Cs$_{2}$Co$_{3}$S$_{4}$ [P6$_{3}$/mmc] by r²SCAN -> field gradient Vzz (Cs) 1.91 ×10²¹ V/m², field gradient's asymmetry (Cs) 0.00, quadrupole coupling size (Cs) 0.159 MHz, highest NQR line (Cs) 0.034 MHz, field gradient Vzz (Co) 7.51 ×10²¹ V/m², field gradient's asymmetry (Co) 0.46
LiTl$_{2}$VBr$_{6}$ [P$\bar{1}$] by r²SCAN+U+rVV10 -> field gradient Vzz (V) 6.94 ×10²¹ V/m², field gradient's asymmetry (V) 0.64, quadrupole coupling size (V) 8.73 MHz, highest NQR line (V) 1.79 MHz
PaGeO4Cl [C2/m] by r²SCAN -> field gradient Vzz (Cl) 5.62 ×10²¹ V/m², field gradient's asymmetry (Cl) 0.86, quadrupole coupling size (Cl) 11.1 MHz, highest NQR line (Cl) 6.20 MHz
C17H15BrO [P-1] by r²SCAN+rVV10 -> field gradient Vzz (O) -17.3 ×10²¹ V/m², field gradient's asymmetry (O) 0.13, quadrupole coupling size (O) 10.7 MHz, highest NQR line (O) 3.20 MHz, field gradient Vzz (Br) 71.6 ×10²¹ V/m², field gradient's asymmetry (Br) 0.10
Nb$_{6}$MoPt [Pm$\bar{3}$] by r²SCAN -> field gradient Vzz (Nb) 10.3 ×10²¹ V/m², field gradient's asymmetry (Nb) 0.33, quadrupole coupling size (Nb) 79.4 MHz, highest NQR line (Nb) 13.1 MHz, field gradient Vzz (Mo) 0.00 ×10²¹ V/m², field gradient Vzz (Pt) 0.00 ×10²¹ V/m²
(NH4)4HgBr6 [P4/mnc] by r²SCAN+rVV10 -> field gradient Vzz (N) 0.28 ×10²¹ V/m², field gradient's asymmetry (N) 0.88, quadrupole coupling size (N) 0.138 MHz, highest NQR line (N) 0.134 MHz
GaPuO3 [Pnma] by r²SCAN+U -> field gradient Vzz (Ga) -1.01 ×10²¹ V/m², field gradient's asymmetry (Ga) 0.84, quadrupole coupling size (Ga) 4.19 MHz, highest NQR line (Ga) 2.33 MHz
MoBe$_{12}$ [I4/mmm] by r²SCAN -> field gradient Vzz (Mo) -9.68 ×10²¹ V/m², field gradient's asymmetry (Mo) 0.00, quadrupole coupling size (Mo) 5.15 MHz, highest NQR line (Mo) 1.54 MHz